the (31-1) Ca<sub>2</sub>ScTaN<sub>4</sub> surface (P2/m) (terminated by Ca<sub>2</sub>ScTaN<sub>4</sub> over Ca<sub>2</sub>ScTaN<sub>4</sub>) was studied in r²SCAN, where its surface energy equals 1.95 J/m2.
Within r²SCAN, the (10-10) hexagonal Sc<sub>3</sub>In surface (terminated by ScIn over 2 Sc) is found to have a surface energy of 1.27 J/m2.
The (10-1) surface of Y3Fe2Ru4 (P-1) was studied in r2SCAN+rVV10, where its surface energy equals 2.22 J/m2.
Within r²SCAN, the (012) Al<sub>4</sub>Si<sub>3</sub>O<sub>12</sub> surface (Pnma) is found to have a surface energy of 1.34 J/m2.
The (0001) surface of KLiLu2O4 (R3m) was studied in r²SCAN, where its surface energy equals 0.70 J/m2.
The (111) surface of ScFe2Si2 (Pbcm) was studied in r²SCAN, where its surface energy equals 1.99 J/m2.
the (210) CuBS<sub>2</sub> surface (Pna2<sub>1</sub>) was studied in r2SCAN+rVV10 (remark: may be polar), where its surface energy equals 0.69 J/m2.
the (103) chalcopyrite CdSiSb<sub>2</sub> surface was studied in r2SCAN+rVV10, where its surface energy equals 0.66 J/m2.
Within r2SCAN+SOC, the (110) Pt surface (I4/mmm) (7.1 Å thin film) (remark: doubtful: it includes the strain energy of another functional's geometry) is found to have a surface energy of 1.59 J/m2. When Pt (Fm-3m) is measured, the mean surface energy is 2.28 J/m² (at the melting point).
Within r2SCAN+SOC, the (100) Y<sub>3</sub>CTe surface (Cmcm) (7.6 Å thin film) (remark: doubtful: it includes the strain energy of another functional's geometry) is found to have a surface energy of 1.18 J/m2.
Within GGA-PBEsol, the (100) LaAgGa<sub>2</sub>Al surface (I-4m2) (6.4 Å thin film) is found to have a surface energy of 1.35 J/m2.
Within r²SCAN, the (100) MgPtAl<sub>2</sub>O<sub>6</sub> surface (P-1) is found to have a surface energy of 1.40 J/m2.
Within r²SCAN, the (110) surface of WP (I41md) is found to have a surface energy of 1.98 J/m2.
Within r2SCAN+U, the (010) CaVO<sub>3</sub> surface (P-1) (terminated by O over VO) is found to have a surface energy of 0.89 J/m2.
Within r²SCAN, the (110) Dy<sub>4</sub>NiHg surface (F-43m) (without spin polarization) is found to have a surface energy of 1.21 J/m2.
Within r2SCAN+SOC, the (010) Cd<sub>5</sub>S<sub>2</sub>Se<sub>2</sub>Te surface (Cm) (6.4 Å thin film) (remark: doubtful: it includes the strain energy of another functional's geometry) is found to have a surface energy of 0.39 J/m2.